Computed values

compound; space group; method; DOS at EF [per eV per atom]
Cs₄AgSb₂Cl₁₂; R3̄m, No. 166; r2SCAN+rVV10; 0.24
LaY2Mg3Rh2Pt; Amm2; r²SCAN; 0.58
Ag₂Au₂Ga; Cmcm, No. 63; r²SCAN; 0.32
InZrS₂; P3̄m1, No. 164; r²SCAN; 0.42
Ni2CuZn6; P-3m1; r²SCAN; 0.37
Ta₂Te₃; P2₁/m, No. 11; r2SCAN+rVV10; 0.31
Sr₂CuAu₄Si₃; P4̄m2, No. 115; r²SCAN; 0.32
Sr₃Ag₈; Immm, No. 71; r²SCAN; 0.36